First-principles data

| formula | space group | case | functional | remark | result |
|---|---|---|---|---|---|
| AgSnTe2 (silver tin telluride) | P4/mmm, tetragonal | - | r2SCAN+rVV10 | - | density ρ 7.26 g/cm3; energy relative to competing phases 68 meV atom⁻¹; cohesive energy per atom 3.05 eV/atom; density of states at the Fermi level 0.52 per eV per atom |
| AlH5C6OCl2 | P-1, triclinic | - | r2SCAN+rVV10 | - | shear modulus G 5.1 GPa; modulus of elasticity in tension 13.4 GPa; Poisson's ratio ν 0.31; density ρ 1.68 g/cm3; bulk modulus −V(∂P/∂V) 11.4 GPa; Ranganathan–Ostoja-Starzewski anisotropy index 3.9 |
| ordered MgS0.5Te0.5 | I-42d, tetragonal | pressurized to 2 GPa | vdW-DF-C09 | - | calculated lowest direct band-gap energy E_dir 2.678 eV |
| C6 Hf1 Si2 Ti3 | P3m1, trigonal | - | LDA | - | calculated lowest direct band-gap energy E_dir 0.785 eV |
| magnesium germanium diphosphide | I-42d, tetragonal | electrons | r2SCAN + SOC | - | peak thermoelectric power factor per relaxation time at 300 K 12 ×10¹⁰ W/(m K² s); peak thermoelectric power factor per relaxation time at 600 K 37 ×10¹⁰ W/(m K² s); peak thermoelectric power factor per relaxation time at 900 K 71 ×10¹⁰ W/(m K² s) |
| CoSn3 | P21/m | - | r2SCAN | - | density ρ 7.83 g/cm3 |
| RbPuSbO6 | Imma | - | r2SCAN | - | 5s orbital population per Sb atom (occupied states) 0.7; band center ε_5s − E_VBM of occupied Sb states -8.63 eV; 5p orbital population per Sb atom (occupied states) 1.0; band center ε_5p − E_VBM of occupied Sb states -5.29 eV; 2p orbital population per O atom (occupied states) 4.7; band center ε_2p − E_VBM of occupied O states -2.91 eV |
| chlorine azide | Cmc21, orthorhombic | pressurized to 1 GPa | HSE06+D3 | - | longest Cl bond length in the first coordination shell 1.717 Å; relative volume variation -9.939 % |
| ScTiTaO6 | P42nm | - | r2SCAN + SOC | - | valence-band spin-splitting energy 0.00 meV; magnitude of the conduction-band spin splitting 30 meV |
| V6PtAl intermetallic | Pm-3, cubic | - | r2SCAN | - | incompressibility 178 GPa |
| Al2 B8 Ba4 Cl3 Na1 O18 | P42nm, tetragonal | - | r2SCAN | - | elastic stiffness constant C11 126 GPa; elastic stiffness constant C12 24.3 GPa; elastic stiffness constant C13 29.7 GPa; elastic stiffness constant C33 141 GPa; elastic stiffness constant C44 40.6 GPa; elastic stiffness constant C66 17.3 GPa |
| W_Ni substitutional defect at the interface between NiSi(100) and Si(111) | - | 1.3 × 10¹⁴ atoms per square centimeter | HSE06 | an idealized interface; the same calculation in r2SCAN failed its lab check | change in electron barrier height upon doping -0.02 eV |
| TaTiNbMo3 | P2/m | 1 + 1 superlattice | r2SCAN | - | cell volume per atom 16.5 Å³ per atom |
| Mg2TiIn4 intermetallic | I4/mmm, tetragonal | - | r2SCAN | - | shear modulus G 35.8 GPa; modulus of elasticity in tension 89.9 GPa; Poisson's ratio ν 0.26; density ρ 5.80 g/cm3; bulk modulus −V(∂P/∂V) 61.5 GPa; Ranganathan–Ostoja-Starzewski anisotropy index 1.4 |
| I-42m Cu2CdSiTe4(001) contacted by Pm-3m YAg(111) | - | - | r2SCAN+rVV10 with HSE06 band edges | this method failed a lab check: a barrier's change between two metals on one substrate | Schottky barrier to the conduction band 0.91 eV; Schottky barrier to the valence band 0.23 eV |
| thallium dilead pentabromide | I4/mcm, tetragonal | - | r2SCAN+rVV10 | - | formation energy per atom -1.05 eV/atom |
| WSi2(110)–1L α-In2Se3 (tetrahedral In down) interface | - | - | r2SCAN+rVV10 with HSE06 band edges | the sheet didn't stay whole; this method failed a lab check: a barrier's change between two contacts, against spectra | Schottky barrier to the conduction band -0.0952 eV; Schottky barrier to the valence band 1.63 eV |
| BiPtSe (bismuth platinum selenide) | P213, cubic | - | r2SCAN, intrinsic part, bands filled at 300 K | - | spin Hall conductivity σSH from the r2SCAN meta-GGA 283 ħ/e S/cm |
| HgNiPaSe3 (mercury nickel protactinium selenide) | P-1, triclinic | - | r2SCAN+rVV10 | - | formation energy per atom -0.84 eV/atom |
| ordered Cd0.5Zn0.5Se | Pmc21, orthorhombic | - | LDA | - | CBM effective mass 0.06 m_e |
| Br2 H2 O1 S1 Zr2 | Pm, monoclinic | under +1.2% shear between [100] and [010] | r2SCAN+D3(BJ) | - | calculated bandgap energy 2.67 eV |
| Sc2AgAu3 intermetallic | P4mm, tetragonal | - | r2SCAN | - | real part ε1 of the complex permittivity for 633 nm light 9.7; imaginary part of the dielectric constant at a wavelength of 633 nm 20 |
| W2Mo5 intermetallic | R-3m, rhombohedral | - | r2SCAN | - | reflectance at 450 nm 60 %; reflectance at 550 nm 58 %; reflectance at 633 nm 59 %; reflectance at 650 nm 58 % |
| Na2MnU2(C2O4)6·4H2O | P-1 | - | r2SCAN+U | - | distance to the convex hull 46 meV atom⁻¹; density ρ 3.32 g/cm3 |